Calculated properties

CaSn [#63]; DFT (r2SCAN); Tc with μ* = 0.10 0.00 K; Tc with μ* = 0.16 0.00 K
SrPtIn2 [Cmcm]; PBEsol + SOC; Tc with μ* = 0.10 0.00 K; Tc with μ* = 0.16 0.00 K
AsNb3Te3 [#176]; DFT (r2SCAN); Tc with μ* = 0.10 0.00 K; Tc with μ* = 0.16 0.00 K
AuMg3Pt2 [#123]; DFT (r2SCAN); Tc with μ* = 0.10 0.00 K; Tc with μ* = 0.16 0.00 K
L21 GeNi2Zn; DFT (r2SCAN); Tc with μ* = 0.10 2.6 K; Tc with μ* = 0.16 1.1 K